Cr5Rh6Pd (Immm) by r2SCAN => states at the Fermi level 0.75 per eV per atom
B2 RuV, substitutional bismuth on the ruthenium site (Bi$_{\mathrm{Ru}}$), 1-in-16 replacement by r2SCAN+rVV10 => substitution energy 3.32 eV
HgCd$_2$MgSe$_4$ (P3m1) by HSE06 => calculated smallest direct gap 1.183 eV
Lu2CCl2 (R-3m) by HSE06+SOC => undoped Seebeck coefficient (a, 900 K) -611 μV/K
Tl$_4$SeClF (P2$_1$/m) by r2SCAN+rVV10 => energy above hull 59 meV/atom, cohesive energy 3.06 eV/atom, density 7.97 g/cm³, formation energy with spin-orbit coupling -0.936 eV/atom
WCu$_2$Te$_4$ (P$\bar{4}$2m) by r2SCAN+rVV10 and r2SCAN (remark: signs depend on the cell's orientation) => piezoelectric strain coefficient (d14) 2.2 pC/N, piezoelectric strain coefficient (d36) 6.7 pC/N
Pr$_4$Na$_5$Si$_4$O$_{16}$F (I$\bar{4}$) by r2SCAN (remark: 4f levels left out) => energy above hull 0.0 meV/atom, density 4.46 g/cm³
Ag$_5$PS$_4$Cl$_2$ (Amm2) by r2SCAN => mean on site force constant (Ag) 43 N/m, mean on site force constant (P) 318 N/m, mean on site force constant (S) 144 N/m, mean on site force constant (Cl) 55 N/m
C8H7BrClNO (P21/c) by r2SCAN+rVV10 => energy above hull 274 meV/atom, cohesive energy 4.83 eV/atom, density 1.93 g/cm³
Y8Si (C2/m) by r2SCAN => density 4.36 g/cm³, energy above competing phases 56 meV/atom, cohesive energy 4.36 eV/atom, states at Fermi level 0.81 per eV per atom
Sr$_4$Se$_3$S (R$\bar{3}$m), substitutional nitrogen on the selenium site (NSe), on the 6c site with fractional coordinates (0, 0, 0.25) by r2SCAN+rVV10 with HSE06 band edges => zero phonon line (electron capture at charge 0) 1.69 eV, relaxation energy (electron capture at charge 0) 0.71 eV, mean phonon energy (electron capture at charge 0) 18 meV, lower bound on the Huang Rhys factor (electron capture at charge 0) 38.8, classical barrier to nonradiative capture (electron capture at charge 0) 0.33 eV, emission peak if radiative (electron capture at charge 0) 0.97 eV
double-layer PdI2O6 by r2SCAN+rVV10 => work of separation 0.784 J/m², shear stiffness 76.5 GPa/nm, gap between the layers' outermost nuclei 1.046 Å
β-Ga1.5Al0.5O3/β-Al1.5In0.25Ga0.25O3 heterojunction grown on β-Ga1.5Al0.5O3($\bar{2}$01) by a dielectric-dependent hybrid+SOC (remark: this method failed a lab check: barrier for holes) => hole barrier from the first layer into the second 0.112 eV
NiZr$_2$P$_2$ (P6$_3$/mmc) by r2SCAN+SOC (remark: The undoped crystal's own electrons and holes change the coefficient by 10 μV/K or more up to 10²¹ per cm³ at 300 K, up to 10²¹ at 600 K and up to 10²¹ at 900 K, and the second set's often at heavier doping and lower temperature too. Those values, of which some even have their sign reversed, hang on the overlap, and on giving electrons and holes the same relaxation time. r2SCAN can close a real gap. HSE06 gives these bands no gap) => undoped Seebeck coefficient with scattering by density of states (600 K) -21 μV/K, undoped Seebeck coefficient with scattering by density of states (900 K) -18 μV/K
C$_{12}$H$_{12}$FeO$_6$ (P2$_1$/c) by r2SCAN+SOC => orbital moments (spins along [−0.89 0 1], Fe) 0.043 μB, orbital moments (spins along b, Fe) 0.032 μB
Tl3PaS4 (Cmmm) by r2SCAN+rVV10 => electron density of states mass 3.2 m_e, effective density of conduction states at 300 K 1.4e+20 per cm³, distance to the next conduction band 0.10 eV, hole mass 0.59 m_e, hole density of states mass 0.77 m_e, effective density of valence states at 300 K 1.7e+19 per cm³